When Ta5Ru4Rh [P4/mmm] is calculated with r2SCAN meta-GGA, the shortest Ta–Ru distance is 2.66 Å and the shortest Ta–Rh distance is 2.81 Å.
When a nearest-neighbor C_O–Zr_Al pair in alpha-Al2O3 is calculated with HSE06 hybrid DFT (remark: C_O–Zr_Al(-3) has rearranged away from the named sites; the host may rearrange around C_O–Zr_Al(-3); shallow levels aren't counted), the min. stable charge state is -3 e.